crystal, space group, method, result
Li₂TaO₃, Immm, DFT (PBEsol), cell volume 108.8 Å³; number of formula units Z 2
YbFe₆Ge₆, P6/mmm, DFT (r2SCAN), cell volume (13 atoms) 184.1 Å³
Nb4Ru5Ag, C2/m, DFT (LDA), cell volume (20 atoms) 304.1 Å³; volume per atom 15.20 Å³
orthorhombic FeSi₂, -, TM, cell volume (Z = 16) 579.9 Å³